Simulation summary

When Ga7AlSb8 (F-43m) is calculated with r²SCAN, the band gap's slope at 300 K (by vibrations at a fixed lattice) is -0.21 meV/K, the band gap's zero point shift (by vibrations at a fixed lattice) is -21 meV and the band gap's shift at 300 K (by vibrations at a fixed lattice) is -71 meV.